According to PBEsol on HSE06 bands with spin–orbit coupling, holes in ordered Cd0.125Zn0.875Se (space group F-43m) has a maximum phonon energy of 30 meV. At the PBEsol with spin–orbit coupling level, β-tungsten shows a maximum phonon energy of 32 meV. According to r²SCAN, Heusler MgNi2In (space group Fm-3m) has a maximum phonon energy of 36 meV. According to PBEsol on HSE06 bands, electron carriers in sinoite (disilicon dinitride oxide) has a maximum phonon energy of 153 meV. According to r²SCAN, A15 SnTa3 has a maximum phonon energy of 25 meV. According to r²SCAN, platinum cobaltate (space group R-3m) has a maximum phonon energy of 93 meV. According to r²SCAN, Al5Pt2Ba (space group Immm) has a maximum phonon energy of 57 meV. According to r²SCAN, L12 Cu3Pt has a maximum phonon energy of 31 meV. At the r²SCAN level, Sn6NiHo2 (space group Cmmm) shows a maximum phonon energy of 25 meV. According to PBEsol on HSE06 bands with spin–orbit coupling, holes in Zr3GeO8 (space group I-42m) (remark: The power factor isn't converged with the carriers' mesh of wavevectors) has a maximum phonon energy of 99 meV. According to r²SCAN, InNiEr (space group P-62m) has a maximum phonon energy of 27 meV. At the r²SCAN level, W5Nb (space group Cmmm) shows a maximum phonon energy of 33 meV. At the PBEsol on HSE06 bands with spin–orbit coupling level, holes in β-gallium selenide shows a maximum phonon energy of 38 meV. At the r²SCAN level, Ti2Ge (space group P-62m) shows a maximum phonon energy of 45 meV. At the r²SCAN level, In2PdSr (space group Cmcm) shows a maximum phonon energy of 20 meV. At the r²SCAN level, InZn2Rh4Hf (space group P4/mmm) shows a maximum phonon energy of 30 meV.